First-principles data

1. triclinic YSc3S8 [P1]: DFT-PBEsol conventional cell volume 237.1 Å³, number of atoms in the cell 12, volume per atom 19.76 Å³
2. orthorhombic La4CoInSb [Cmcm]: DFT-r2SCAN unit-cell volume 885.9 Å³, number of atoms in the cell 28
3. PdSe2 [Pa-3]: PET-OMat-S (machine-learned potential) unit-cell volume (Z = 4) 247.8 Å³
4. BaSrTi2O6 [Fm-3m]: DFT-PBEsol volume of the unit cell (40 atoms) 490.2 Å³
5. NaDyNiWO6 [P21]: r2SCAN+U unit cell volume (Z = 2) 226.0 Å³
6. orthorhombic ScPb [Cmcm]: HISS unit-cell volume (8 atoms) 199.6 Å³, volume per atom 24.94 Å³
7. tetragonal HfNi5P [P4/mmm]: DFT-r2SCAN volume of the unit cell (7 atoms) 85.75 Å³
8. monoclinic Pd5Sn [C2]: DFT-PBEsol (remark: doubtful: it relaxed to a cell whose proportions differ from the given one's by over 8%) unit cell volume 183.5 Å³, number of atoms in the cell 12
9. tetragonal In [I4/mmm]: DFT-PBE cell volume V 55.02 Å³, number of atoms in the cell 2
10. gamma-glycine (C2H5O2N) [P31]: r2SCAN+rVV10 unit cell volume 224.4 Å³, number of formula units Z 3, volume per atom 7.480 Å³
11. triclinic Fe2Hf5O12 [P-1]: DFT-PBE conventional cell volume (Z = 1) 226.7 Å³
12. Laves phase CsBi2 [Fd-3m]: rVV10 conventional cell volume 951.4 Å³, number of atoms in the cell 24
13. trigonal Sr3Al3Si2VO14 [P321]: DFT-r2SCAN unit cell volume 284.5 Å³, number of formula units Z 1
14. hexagonal TaVN2 [P-6]: DFT-PBEsol volume of the unit cell 123.6 Å³, number of atoms in the cell 12, volume per atom 10.30 Å³
15. monoclinic Co8Ni3 [C2/m]: DFT-r2SCAN unit cell volume 234.7 Å³, number of atoms in the cell 22
16. MoCoB [Pnma]: DFT-PBEsol cell volume 119.5 Å³, number of atoms in the cell 12
17. triclinic C24H12Cl4N4O2S8 [P-1]: rVV10 unit cell volume (54 atoms) 686.3 Å³, volume per atom 12.71 Å³
18. monoclinic ordered Mg0.75Hg0.25Se [Cm]: PET-OMAD-S (machine-learned potential) cell volume V 429.0 Å³, number of atoms in the cell 16
19. rhombohedral NiFe [R-3m]: MACE-MPA-0 (machine-learned potential) volume of the conventional unit cell (hexagonal axes) 68.58 Å³, number of atoms in the cell 6, volume per atom 11.43 Å³
20. orthorhombic PbAuF3 [Pnma]: DFT-r2SCAN volume of the unit cell (Z = 4) 349.6 Å³, volume per atom 17.48 Å³
21. monoclinic KYAg8 [C2/m]: PET-OMAD-S (machine-learned potential) cell volume V 420.2 Å³, number of formula units Z 2
22. monoclinic CaAl4O7 [C2/c]: DFT-HSE06 unit cell volume 597.6 Å³, number of formula units Z 4, volume per atom 12.45 Å³
23. rhombohedral WSi2P4 [R3m]: DFT-r2SCAN unit cell volume (hexagonal axes, Z = 3) 401.1 Å³
24. cubic Cd3ZnS4 [P-43m]: PBEsol+D3(BJ) volume of the unit cell 181.2 Å³, number of formula units Z 1